Computed values

At the r2SCAN+U level, trigonal PtFe2Ba3O9 (P-3m1, No. 164) shows a mean Bader basin volume (Ba) of 20.8 Å³, a mean Bader basin volume (Fe) of 7.7 Å³, a mean Bader basin volume (Pt) of 11.1 Å³ and a mean Bader basin volume (O) of 12.1 Å³.